Crystal & Space group & Case & Functional & Computed bandgap [eV] & observed \\
\hline
monoclinic InSbSe$_{3}$ & Cc & - & r2SCAN & 0.90 & InSbSe3 (α, orthorhombic): band gap = 1.1 eV \\
monoclinic CsCdTiCl₆ & C2 & - & HSE06 & 2.86 & - \\
trigonal In$_{2}$GaTeSe$_{2}$ & P3m1 & - & r2SCAN+SOC & 0.21 & - \\
tetragonal Ba$_{2}$MgCrO$_{6}$ & I4/mmm & lattice parameters set to Sr$_{2}$MgCrO$_{6}$ values & M06-SX & 1.88 & - \\